Q: What does PET-MAD-S 1.6 (machine-learned potential) give for BaMg2Si2O7 (space group C2/c) (+4.5% biaxial strain in the (001) plane, other dimensions held)?
A: The energy relative to the unstrained cell is 16.07 meV/atom and the mean in-plane stress, positive in tension is 2.805 GPa.

Q: What does r2SCAN give for SrS3O9 (space group P21)?
A: The field gradient Vzz (Sr) is 3.72 ×10²¹ V/m², the field gradient's asymmetry (Sr) is 0.73, the quadrupole coupling size (Sr) is 27.4 MHz and the highest NQR line (Sr) is 4.37 MHz.